SnGe5S2Te4 (space group Cm) by PET-OMAD-S (machine-learned potential) -> unit cell volume (24 atoms) 595.3 Å³
TiPd7Cu4 (space group P-3m1) by DFT-r2SCAN -> cell volume 166.8 Å³, number of formula units Z 1